Calculated properties

crystal; symmetry; functional; absolute difference between majority- and minority-spin VBM energies [eV]; opposite-spin CBM relative to the overall CBM [eV]
CaLaTi2O6; Pc, No. 7; r2SCAN+U; 3.16; 0.30